Computed values

compound	space group	case	method	remark	result
BaPtAl	No. 129	-	r2SCAN+rVV10	-	permittivity at 633 nm (ε1) -8.0; permittivity at 633 nm (ε2) 17
MgTi₅Pt₆	No. 71	-	r2SCAN	-	plasma frequency 3.09 eV; rms Fermi velocity 3.00 ×10⁵ m/s; resistivity times mean free path 18.0 ×10⁻¹⁶ Ω m²; lowest plasma frequency 2.82 eV; highest plasma frequency 3.50 eV; resistivity times mean free path along best axis 12.5 ×10⁻¹⁶ Ω m²
SrCaAuN	Cmcm	-	r2SCAN	-	formation energy -0.9 eV/atom
Sc₁₀Al₃Sb₃	No. 189	-	r2SCAN	-	net spin moment (with spin-orbit coupling) 1.26 μB per formula unit
CuCd₂GaSe₄	No. 82	biaxially strained by -3.6% in the (110) plane	LDA	-	lowest optical phonon at the zone centre (negative if imaginary) 41.92 cm⁻¹
CsKMg₂BiSb	No. 39	-	PET-MAD-S 1.6 (machine-learned potential)	-	volume 35 Å³/atom
alpha-quartz SiO2	P3221	vacancy of O next to a vacancy of Si	PBE0	v_O–v_Si(-2) may not be converged; v_O–v_Si(-4) may not be converged	transition level above valence band (-2/-4) 8.16 eV
SrVO₂(PO₄)	No. 14	-	r2SCAN	-	nearest neighbours (P–O) 1.51 Å; nearest neighbours (V–O) 1.62 Å; nearest neighbours (Sr–O) 2.44 Å